rock-salt LuS (Fm-3m)
functional: r²SCAN
volume of the conventional unit cell (8 atoms): 154.0 Å³

Y3Pd2 (P4/mbm)
functional: r2SCAN+rVV10
volume of the unit cell (Z = 2): 237.8 Å³

Cd3SnSe4 (I-42m)
functional: HSEsol
cell volume V: 481.2 Å³
number of formula units Z: 2

LaPdGe2 (Cmcm)
functional: PET-MAD-S 1.6 (machine-learned potential)
cell volume V (Z = 4): 337.4 Å³
volume per atom: 21.09 Å³

Ba3Ta2O8 (R-3m)
functional: r²SCAN
volume of the conventional unit cell (hexagonal axes, Z = 3): 681.8 Å³

Sc4PSe3 (Pm-3m)
functional: PBEsol
conventional cell volume: 153.5 Å³
number of formula units Z: 1

Ca4NAsTe (Cmcm)
functional: r2SCAN+rVV10
cell volume: 681.6 Å³
number of formula units Z: 4

Zr2GeTe (P63/mmc)
functional: PBEsol
unit cell volume: 175.1 Å³
number of atoms in the cell: 8

WAs (I4_1md)
functional: LDA
cell volume (8 atoms): 126.6 Å³

Hf2Ni3Si4 (Cmce)
functional: PET-OMat-S (machine-learned potential)
unit cell volume: 487.2 Å³
number of formula units Z: 4

Ga3P2N (Cc)
functional: PET-OMat-S (machine-learned potential)
volume of the conventional unit cell (Z = 4): 415.7 Å³

Bf-TiB
functional: r²SCAN
unit cell volume: 84.64 Å³
number of atoms in the cell: 8

LaMnZnGe2 (I-4m2)
functional: r²SCAN
cell volume V: 196.6 Å³
number of atoms in the cell: 10

Sr4As2O (I4/mmm)
functional: r2SCAN+rVV10
cell volume (14 atoms): 379.4 Å³

NiAsSe (P2_13)
functional: r²SCAN
conventional cell volume (Z = 4): 199.4 Å³

Sc5IrNi4 (P4/mmm)
functional: r²SCAN
unit cell volume (Z = 1): 158.0 Å³

VIrAl2 (P4/mmm)
functional: PET-OMAD-S (machine-learned potential)
unit cell volume (Z = 1): 55.48 Å³
volume per atom: 13.87 Å³

Ti3SnO8 (P2)
functional: PET-OMat-S (machine-learned potential)
cell volume (12 atoms): 131.9 Å³
volume per atom: 10.99 Å³

K2TaNbO6 (Fm-3m)
functional: MACE-MPA-0 (machine-learned potential)
volume of the conventional unit cell: 528.8 Å³
number of formula units Z: 4

Ta2CTe2 (R-3m)
functional: r2SCAN+rVV10
cell volume (hexagonal axes, Z = 3): 301.9 Å³

Sr3SSe2 (P-3m1)
functional: HSE06
volume of the unit cell (6 atoms): 178.0 Å³

K2MoCl4Br2 (C2/m)
functional: HISS
unit cell volume (18 atoms): 532.2 Å³

CdHg3Te4 (P-43m)
functional: LDA
cell volume: 264.6 Å³
number of formula units Z: 1

La4PdCu3 (Pmm2)
functional: r²SCAN
volume of the unit cell (8 atoms): 202.2 Å³